Within r²SCAN + SOC, RbIn(SeO₃)₂ (space group Pnma, orthorhombic) is found to have a SOC-induced valence-band spin splitting of 0.00 meV, an α (VB spin splitting) of 0.00 eV Å, a conduction band spin-splitting energy of 0.00 meV and a SOC-induced spin-splitting parameter α (conduction band) of 0.00 eV Å. (H₃O)NO₃·2H₂O (space group P2₁2₁2₁, orthorhombic) was studied in r²SCAN + SOC, where its SOC-induced valence-band spin splitting equals 0.00 meV and its conduction band spin-splitting energy equals 0.00 meV. Ca4NF5 (space group Immm) was studied in r²SCAN + SOC, where its SOC-induced valence-band spin splitting equals 0.00 meV, its α (VB spin splitting) equals 0.00 eV Å, its conduction band spin-splitting energy equals 0.00 meV and its SOC-induced spin-splitting parameter α (conduction band) equals 0.00 eV Å. Within r²SCAN + SOC, YbAl₂As₂O₇ (space group R32, rhombohedral) is found to have a SOC-induced valence-band spin splitting of 0.00 meV and a conduction band spin-splitting energy of 17 meV. CaScNpO6 (space group P-31c) was studied in r²SCAN + SOC, where its SOC-induced valence-band spin splitting equals 0.00 meV, its α (VB spin splitting) equals 0.00 eV Å, its conduction band spin-splitting energy equals 0.00 meV and its SOC-induced spin-splitting parameter α (conduction band) equals 0.00 eV Å. Within r²SCAN + SOC, YAlSe₃ (space group Pm, monoclinic) is found to have a SOC-induced valence-band spin splitting of 0.00 meV, an α (VB spin splitting) of 0.20 eV Å and a conduction band spin-splitting energy of 0.00 meV. SrSn₄Se₆ (space group P1, triclinic) was studied in r²SCAN + SOC, where its SOC-induced valence-band spin splitting equals 15 meV, its α (VB spin splitting) equals 0.23 eV Å, its conduction band spin-splitting energy equals 8 meV and its SOC-induced spin-splitting parameter α (conduction band) equals 0.14 eV Å. ordered BaTe₀.₂₅S₀.₇₅ (space group Cmmm, orthorhombic) was studied in r²SCAN + SOC, where its SOC-induced valence-band spin splitting equals 0.00 meV, its α (VB spin splitting) equals 0.00 eV Å, its conduction band spin-splitting energy equals 0.00 meV and its SOC-induced spin-splitting parameter α (conduction band) equals 0.00 eV Å. BaSnSiS4 (space group P21/m) was studied in r²SCAN + SOC, where its SOC-induced valence-band spin splitting equals 0.00 meV, its α (VB spin splitting) equals 0.00 eV Å, its conduction band spin-splitting energy equals 0.00 meV and its SOC-induced spin-splitting parameter α (conduction band) equals 0.00 eV Å. Within r²SCAN + SOC, Cs₂KYCl₆ (space group P2₁/c, monoclinic) is found to have a SOC-induced valence-band spin splitting of 0.00 meV, an α (VB spin splitting) of 0.00 eV Å, a conduction band spin-splitting energy of 0.00 meV and a SOC-induced spin-splitting parameter α (conduction band) of 0.00 eV Å. C₄H₉NO₂ (space group C2/c, monoclinic) was studied in r²SCAN + SOC, where its SOC-induced valence-band spin splitting equals 0.00 meV, its α (VB spin splitting) equals 0.00 eV Å, its conduction band spin-splitting energy equals 0.00 meV and its SOC-induced spin-splitting parameter α (conduction band) equals 0.00 eV Å. Within r²SCAN + SOC, AgZnInTe₃ (space group Cm, monoclinic) is found to have a SOC-induced valence-band spin splitting of 7 meV, an α (VB spin splitting) of 0.34 eV Å, a conduction band spin-splitting energy of 2 meV and a SOC-induced spin-splitting parameter α (conduction band) of 0.33 eV Å.